compound  space group  system  functional  result
Al2ZnAu5  C2/c  -  r2SCAN  density of states at the Fermi energy 0.30 per eV per atom
La3ONTe2  Pnma  -  r²SCAN+rVV10  mean atoms-in-molecules (AIM) charge on La 1.87 e; mean atoms-in-molecules (AIM) charge on O -1.35 e; mean atoms-in-molecules (AIM) charge on N -1.70 e; mean atoms-in-molecules (AIM) charge on Te -1.28 e
dipotassium barium hexanitrocuprate(II)  Fmmm  -  HSE06  calculated min. direct gap 2.74 eV
La4O4Se2S  Amm2  -  r2SCAN  La RMS displacement per axis at 298 K 0.078 Å; O RMS displacement per axis at 298 K 0.088 Å; Se RMS displacement per axis at 298 K 0.110 Å; S RMS displacement per axis at 298 K 0.111 Å
U2SeS  R-3m  -  r2SCAN  heat of formation -1.60 eV/atom
HgBe3Te4  P-43m  (110)-plane biaxial strain: +3%, cell clamped out of plane  LDA  lowest q = 0 optical phonon frequency ν_opt (minus sign if imaginary) 53.62 cm^-1
α-FeSi2/H-terminated diamond(100) interface  -  -  r2SCAN  interface energy E_int 3.16 J/m2
Pd2Y6O  P21/c  -  r2SCAN  orbital-resolved DOS at E_F for Y 4d (eV⁻¹ per Y atom) 1.00; orbital-resolved DOS at E_F for Pd 4d (eV⁻¹ per Pd atom) 0.14; orbital-resolved DOS at E_F for O 2p (eV⁻¹ per O atom) 0.033